Calculated properties

r2SCAN+rVV10 run on Re(0001)/monolayer BiOBr finished: unrelaxed work of separation = 0.607 J/m², spacing = 2.689 Å, work function of the contact = 5.018 eV, change of vacuum level on adding the sheet = -0.743 eV
DFT (r2SCAN) run on PbUO2(SeO3)2 (space group Pmc21) finished: distance to the next valence band = 0.00 eV
DFT (r2SCAN) run on Ce2SbO2 (space group I4/mmm) finished: unscreened plasma energy of free electrons = 2.57 eV, sunlight absorbed by an opaque piece = 66 %, daylight through a 10 nm film = 52 %, mean interband ε2 from 800 to 2500 nm = 8.1
hybrid DFT (HSE06) run on AgInGa4Te2S2Se4 (space group P2) finished: mean distance from S to its 3 nearest neighbours = 2.418 Å, mean distance from Te to its 3 nearest neighbours = 2.702 Å
r2SCAN+D4 run on EuRu4Sb12 (space group Im-3) finished: longitudinal speed of sound = 4.58 km/s, transverse speed of sound = 2.51 km/s, Debye temperature = 288 K [expt.: Debye temperature = 262 K (filled skutterudite, single crystal, calorimetric, with separate Einstein mode)]
DFT (r2SCAN) run on In3Ga3As2Sb4 (space group P3m1) finished: volume = 29.9 Å³ per atom
r2SCAN+rVV10 run on RbNaCdCl4 (space group P21/m) finished: mean Bader basin volume (Rb) = 28.6 Å³, mean Bader basin volume (Na) = 10.1 Å³, mean Bader basin volume (Cd) = 18.7 Å³, mean Bader basin volume (Cl) = 35.4 Å³
hybrid DFT (HSE06) run on Ba2W3O10 (space group C2/m) finished: electronic permittivity = 6.09, refractive index = 2.47, birefringence = 0.507, reflectance below the gap = 0.179, electronic polarisability = 30.7 Å³ per formula unit
PBEsol+SOC run on ScHfCoZn (space group P4mm) (remark: doubtful) finished: largest spin moment on one atom = 0.351 μB
DFT (r2SCAN) run on Fe4Si (space group I4/m) finished: largest atomic moment = 2.62 μB, magnetisation = 2.01 T, size of the spin polarisation at Fermi level = 26 %, lead of parallel spins over the best other order = 154 meV per magnetic atom
hybrid DFT (HSE06) run on CsK2AuO2 (space group Pnma) finished: computed least direct gap = 3.47 eV, computed band gap with spin-orbit coupling = 3.29 eV, computed least direct gap with spin-orbit coupling = 3.36 eV
DFT (r2SCAN) run on LaZn3Al (space group I4mm), at 8 GPa finished: change in volume = -8.323 %
r2SCAN+U run on Sr3HfV2O9 (space group C2) finished: mean electron mass = 1.50 electron masses
r2SCAN with spin–orbit coupling run on Ta(NH3)3F5 (space group P21/c) finished: valence spin splitting = 0.00 meV, valence spin splitting coefficient α = 0.00 eV Å, conduction spin splitting = 0.00 meV, conduction spin splitting coefficient α = 0.00 eV Å
DFT (r2SCAN) run on Y2HfO5 (space group Cmcm) finished: energy above hull = 50 meV/atom, cohesive energy = 7.43 eV/atom, density = 5.84 g/cm³, formation energy with spin-orbit coupling = -3.823 eV/atom
DFT (r2SCAN) run on Yb2FeS4 (space group I41/amd), Cu(Fe), 1 in 4 (remark: doubtful: it includes the strain energy of another functional's geometry) finished: substitution energy = -1.00 eV